Simulation summary

According to GGA-PBEsol, ScW₂C₃ (space group P6₃/mmc) has a unit cell volume of 127.1 Å³ and a number of formula units Z of 2.
According to GGA-PBEsol, Mg₃HgF₈ (space group Pmmm) has a cell volume of 150.6 Å³ and a number of atoms in the cell of 12.
According to r²SCAN, Ag₂PbSnS₄ (space group C2/m) has a unit cell volume (16 atoms) of 337.0 Å³.
According to GGA-PBE, L12 ScIr₃ (space group Pm3̄m) has a unit cell volume of 61.39 Å³, a number of atoms in the cell of 4 and a volume per atom of 15.35 Å³.
According to r2SCAN+rVV10+SOC, Sn₂S₃ (tin sesquisulfide) (space group C2/m) has a conventional cell volume (10 atoms) of 230.8 Å³.
At the r2SCAN+rVV10 level, AlNbMoO₇ (space group P3̄m1) shows a unit cell volume of 270.2 Å³, a number of atoms in the cell of 20 and a volume per atom of 13.51 Å³.
According to GGA-PBEsol, BeHg₃S₄ (space group P4̄3m) has a volume of the conventional unit cell of 176.5 Å³, a number of atoms in the cell of 8 and a volume per atom of 22.06 Å³.
According to r²SCAN, YAgZnF₆ (space group P3) has a cell volume (Z = 1) of 107.3 Å³.
According to r²SCAN, HgZn₃S₂Se₂ (space group P3m1) has a volume of the unit cell of 180.9 Å³ and a number of formula units Z of 1.
At the HSE level, Li3YN2 (space group Ia-3) shows a cell volume of 1128 Å³, a number of atoms in the cell of 96 and a volume per atom of 11.75 Å³.
At the SevenNet-0 (machine-learned potential) level, YCdAl₄ (space group F4̄3m) shows a conventional cell volume of 475.0 Å³ and a number of formula units Z of 4.
At the rVV10 level, PdNb₂Te₄Se₂ (space group Cm) shows a cell volume V of 475.6 Å³, a number of formula units Z of 2 and a volume per atom of 26.42 Å³.
At the r²SCAN level, PtSnSi (space group F4̄3m) shows a unit cell volume (12 atoms) of 234.2 Å³.
According to PET-OMAD-S (machine-learned potential), indium vanadate-III has a unit cell volume (Z = 4) of 326.8 Å³ and a volume per atom of 13.62 Å³.
According to DFT-LDA, YLuAl₂O₆ (space group P3̄m1) has a unit-cell volume (Z = 1) of 111.1 Å³.
According to GGA-PBEsol, MgRuO₄F (space group C2/m) has a volume of the unit cell of 430.5 Å³ and a number of atoms in the cell of 28.